Computed values

1. InGeS<sub>3</sub> (C2/m, no. 12), P = 0.5 GPa: r²SCAN+D3(BJ) longest Ge–X distance (X = first-shell neighbor) 2.263 Å, volume strain ε<sub>V</sub> -1.572 %